DFT results

TiNb4AlC2 (space group P-6m2, hexagonal) | HSE06 hybrid DFT | unit cell volume (Z = 1) 117.4 Å³
thortveitite (Sc2Si2O7) (space group C2/m) | LAK | unit cell volume (Z = 2) 257.3 Å³
InF3 (space group Pm-3m) | GGA-PBEsol | unit cell volume (Z = 1) 71.24 Å³
BaCoOS (space group Cmcm, orthorhombic) | r2SCAN meta-GGA | unit cell volume (16 atoms) 306.6 Å³ | volume per atom 19.16 Å³
Ru2GeSi (space group P4/mmm, tetragonal) | PET-OMat-S (machine-learned potential) | unit cell volume 53.18 Å³ | number of formula units Z 1
HgF2 (space group Fm-3m) | PET-OMAD-S (machine-learned potential) | unit cell volume (Z = 4) 169.5 Å³
Ra2SrSeS2 (space group C2/c) | PET-MAD-S 1.6+D3(BJ) (machine-learned potential) | unit cell volume (24 atoms) 811.1 Å³
KNaTaCl6 (space group P-31c) | r2SCAN+rVV10 | unit cell volume 511.2 Å³ | number of formula units Z 2
LaYZnGa (space group F-43m) | r2SCAN meta-GGA | unit cell volume 396.5 Å³ | number of atoms in the cell 16 | volume per atom 24.78 Å³
Ir2PtGe4 (space group C2/m, monoclinic) | PET-OMat-S (machine-learned potential) | unit cell volume (14 atoms) 256.6 Å³ | volume per atom 18.33 Å³
MnW3Fe2B4 (space group Amm2) | SevenNet-l3i5 (machine-learned potential) | unit cell volume 203.0 Å³ | number of atoms in the cell 20
HfCuP (space group P-6m2, hexagonal) | MACE-MPA-0 (machine-learned potential) | unit cell volume 44.58 Å³ | number of atoms in the cell 3